Computed values

compound; symmetry; system; theory; remark; ΔH_f [eV/atom]; experiment
Mn3FeN4; I-42m, #121; -; r2SCAN; -; -0.41; -
Ca4CuZn3; Pmm2, #25; -; r2SCAN; -; -0.21; -
Mg3TaN3F; Pm-3m, #221; -; PBEsol; -; -1.50; -
ZnSeO3; Pbca, #61; -; BEEF-vdW; -; -1.07; ZnSeO3 (α): formation enthalpy = -636.8 kJ/mol (single crystal, 298.15 K, solution calorimetry)
SrPd5; P6/mmm, #191; -; LDA; -; -0.36; -
Rb3ScAs2; Ibam; -; r²SCAN+rVV10; -; -0.85; -
AuNiSn; P-62m; -; PBEsol; -; 0.00; -
Hf2Fe3Co; P63/mmc; -; r2SCAN; -; -0.26; -
Ga2AlPAs2; P3m1, #156; -; MACE-MPA-0 (machine-learned potential); -; -0.42; -
Y4HfRu; P4/mmm; -; r²SCAN+rVV10; -; -0.08; -
NaCeTiO4; P4/nmm, #129; -; r²SCAN+U; -; -3.25; -
Sc3ZrAs2; P-4m2, #115; -; PBEsol; -; -1.01; -
Rh2VSn; I4/mmm; -; BEEF-vdW, with its ensemble's spread; -; -0.40; -
Sn2SSe3; Cm; sheet, 1 layer; PET-OMAD-S (machine-learned potential); doubtful: it includes the strain energy of another functional's geometry; -0.35; -
NaLi3H4Se4; P2, #3; -; PET-OMAD-S (machine-learned potential); -; -0.62; -
AlMo4N5; I-4; -; r2SCAN; -; -0.59; -